Within r2SCAN, Y2NiP2 (P63/mmc) is found to have a modulus of rigidity of 63.4 GPa, a Young's modulus E of 160 GPa, a Poisson's ratio ν of 0.26, a calculated density of 5.19 g/cm³, an inverse volume compressibility of 113 GPa and a universal anisotropy index A^U of 0.14.

ZrN(100) [Fm-3m] deposited on AlGaN₂(010) [Pmc2₁] [wurtzite (10-10)] was studied in r2SCAN+rVV10, where its shortest distance across the interface equals 2.23 Å and its dipole-induced potential shift at the interface equals -2.11 eV.

ZrTa₂Te₆ (No. 12) was studied in r2SCAN+rVV10, where its intraband plasma frequency equals 3.35 eV, its v_F,rms equals 4.49 ×10⁵ m/s, its resistivity–mean free path product (ρλ) equals 20.8 ×10⁻¹⁶ Ω m², its lowest free-carrier plasma energy equals 1.63 eV, its max. plasma freq. equals 4.04 eV and its ρλ along the most favorable axis equals 14.8 ×10⁻¹⁶ Ω m².

Within r2SCAN, Gd2CrMo2O12 (Pba2) is found to have a bulk modulus K of 49 GPa.

Experimentally, MnV2O4 (Fd-3m) has a = 8.522 Å (cubic spinel, 298 K). MnV₂O₄ (No. 227) was studied in r2SCAN, where its lattice parameter a equals 8.469 Å.

AlSe (No. 194) was studied in r2SCAN+rVV10, where its exfoliation energy equals 14.4 meV/Å^2 and its E_exf (no vdW term) equals 2.53 meV/Å^2.

MnInO2(BO3) (P3c1) was studied in r2SCAN+U, where its calculated density equals 5.42 g/cm³ and its decomposition energy ΔE_d (compound minus competing phases) equals 26 meV atom⁻¹.

Within PBEsol+SOC, HfNbCS (No. 187) (remark: doubtful: it includes the strain energy of another functional's geometry) is found to have a heat of formation of -1.2 eV per atom.

A neutral Ni vacancy (site 2 of 4) in Ni3Fe (Cm) (32-atom cell, Ni-rich) was studied in r2SCAN, where its E_form equals 1.6 eV.

TlGdMnSe₃ (No. 63) was studied in r2SCAN+rVV10, where its m*_h,b equals 0.81 m0, its hole eff. mass (a direction) equals 0.82 m0 and its m_h* along c equals 2.0 m0.

Within PET-OMAD-S (machine-learned potential), TiCu₂Ga₅ (No. 139) ((001)-plane biaxial strain: +1%) is found to have an energy relative to the unstrained structure of 0.971 meV atom⁻¹ and an average in-plane normal stress (+ tensile, − compressive) of 1.080 GPa.

When Bi2Te3 (R-3m) is measured, the formation enthalpy is -77.4 kJ/mol (298 K). Within PET-MAD (a learned potential that was trained on r2SCAN), at its own relaxed structure and not DFT's, rhombohedral Bi₂Te₃ (No. 166) is found to have a heat of formation of -0.3 eV per atom.